DFT results

* CdAu2I4 (I-4): r2SCAN+rVV10 valence-band hole effective mass within the ab plane 1.1 m_e, hole effective mass along the c axis 0.93 m_e
* orthorhombic Pr3NS3 (Pnma): r²SCAN hole effective mass along the c axis 1.1 m_e, effective mass of holes in the b direction 2.3 m_e, hole effective mass along [100] 2.6 m_e
* orthorhombic PdTeO4 (Pbcn): r²SCAN hole effective mass along the c axis 2.2 m_e, hole effective mass along [100] 2.5 m_e, effective mass of holes in the b direction 4.4 m_e
* siliceous ferrierite (silica) (Immm): r²SCAN effective mass of holes in the b direction 2.5 m_e, hole effective mass along [100] 3.4 m_e, hole effective mass along the c axis 38 m_e
* tetragonal TmAgTe2 (thulium silver telluride) (P-42_1m): r2SCAN+rVV10 valence-band hole effective mass within the ab plane 0.47 m_e, hole effective mass along the c axis 0.35 m_e
* triclinic AgCu5F12 (silver copper fluoride) (P-1): r²SCAN hole effective mass m_h* at 9° to the [101] axis 5.5 m_e, hole mass 10° off the (010) normal 10 m_e, m_h at 33° to the (100) plane normal 15 m_e
* monoclinic Li6Y(BO3)3 (lithium yttrium borate) (P2_1/c): r²SCAN effective mass of holes in the b direction 1.2 m_e, m_h at 9° to the (100) plane normal 3.6 m_e, hole band mass in a direction inclined at 9° to [001] 4.5 m_e
* Rb2Sn2SeS2 (C2/m): r2SCAN+rVV10 effective mass of holes in the b direction 0.42 m_e, hole effective mass m_h* at 2° to the [10−1] axis 0.67 m_e, hole effective mass m_h* at 18° to the [101] axis 1.1 m_e
* triclinic C15H15NO6S (P-1): r2SCAN+rVV10 hole band mass in a direction inclined at 14° to [001] 3.4 m_e, hole mass 13° off the (010) normal 4.6 m_e, hole eff. mass (9° from a) 27 m_e
* trigonal LiInSiF6 (P312): r²SCAN valence-band hole effective mass within the ab plane 1.9 m_e, hole effective mass along the c axis 1.2 m_e
* rhombohedral K3Ce3ZrS8 (potassium cerium zirconium sulfide) (R-3m): r2SCAN+rVV10 valence-band hole effective mass within the ab plane 44 m_e
* LuYS3 (Cmcm): r²SCAN hole effective mass along the c axis 0.35 m_e, effective mass of holes in the b direction 1.4 m_e, hole effective mass along [100] 1.6 m_e